TiNiPtIn (F-43m, no. 216) by r2SCAN -> wavelength (dip in reflectance) 570 nm, reflectance (dip in reflectance) 46 %
Cs2SrIrO6 (Fm-3m) by r2SCAN -> magnetic moment 0.09 μB/atom
V2Mn3Si (Cmmm) by r2SCAN -> mean interband ε2 from 800 to 2500 nm 25
Ba₂In₂O₅ (P4/mmm, no. 123) by r²SCAN + SOC (remark: The undoped crystal's own electrons and holes change the coefficient by 10 μV/K or more up to 10¹⁸ per cm³ at 600 K and up to 10¹⁹ at 900 K, and the second set's often at heavier doping and lower temperature too. Those values, of which some even have their sign reversed, hang on the gap, and on giving electrons and holes the same relaxation time. r2SCAN usually makes a gap too narrow. HSE06 gives these bands a gap of 1.45 eV) -> undoped Seebeck coefficient (a, 600 K) -285 μV/K, undoped Seebeck coefficient (a, 900 K) -200 μV/K, undoped Seebeck coefficient (c, 600 K) -665 μV/K, undoped Seebeck coefficient (c, 900 K) -462 μV/K
Ba₃NiSb₂O₉ (P6₃/mmc, no. 194) by r²SCAN+U -> hole mass (in the ab plane) 1.5 m_e, hole mass (along c) 16 m_e
KMgRhCl₆ (P312, no. 149) by r²SCAN+rVV10 shifted to the HSE06 gap -> refractive index at long wavelengths 1.81, electronic permittivity 3.27, refractive index at 589 nm 1.86, birefringence at long wavelengths 0.038, birefringence at 589 nm 0.049, Abbe number 21
BaGa₂GeSe₆ (P1, no. 1), n-type conduction by HSE06 + SOC -> Seebeck coefficient at 600 K (doping 1e+18 per cm³) -677 μV/K, Seebeck coefficient at 600 K (doping 1e+19 per cm³) -478 μV/K, Seebeck coefficient at 600 K (doping 1e+20 per cm³) -282 μV/K, Seebeck coefficient at 600 K (doping 1e+21 per cm³) -103 μV/K
In2Ta3Cl9 (C2/m) by r²SCAN+rVV10 -> hole mass (at 2° from [101]) 1.3 m_e, hole mass (along b) 1.4 m_e, hole mass (at 12° from [10−1]) 3.6 m_e
Ca₃In₂Sn (Cmmm, no. 65) by r2SCAN -> interband ε2 (0.5 eV) 46, interband ε2 (0.75 eV) 87, interband ε2 (1 eV) 43, interband ε2 (1.25 eV) 30, interband ε2 (1.5 eV) 21, interband ε2 (2 eV) 11
Nb3TeI7 (P3m1) by r²SCAN + SOC (remark: The undoped crystal's own electrons and holes change the coefficient by 10 μV/K or more up to 10¹⁹ per cm³ at 600 K and up to 10²⁰ at 900 K, and the second set's often at heavier doping and lower temperature too. Those values, of which some even have their sign reversed, hang on the gap, and on giving electrons and holes the same relaxation time. r2SCAN usually makes a gap too narrow. HSE06 gives these bands a gap of 1.08 eV) -> undoped conductivity over relaxation time (a, 300 K) 2.2e-05 ×10¹⁸ per Ω m s, undoped conductivity over relaxation time (a, 600 K) 0.014 ×10¹⁸ per Ω m s, undoped conductivity over relaxation time (a, 900 K) 0.14 ×10¹⁸ per Ω m s, undoped conductivity over relaxation time (c, 300 K) 4.9e-05 ×10¹⁸ per Ω m s, undoped conductivity over relaxation time (c, 600 K) 0.043 ×10¹⁸ per Ω m s, undoped conductivity over relaxation time (c, 900 K) 0.47 ×10¹⁸ per Ω m s
B₄PAs₂Sb (Cm, no. 8), neutral P-on-Sb antisite defect, 48-atom cell, chemical potentials of the pure elements by HSE06 (remark: doubtful: it includes the strain energy of another functional's geometry) -> formation energy -1.56 eV
LaIrSi (P213), dilute Mo solute by r2SCAN (remark: it replaces Si; with a chemical potential of -1.7 eV for the replaced atom) -> heat of solution from its element 1.77 eV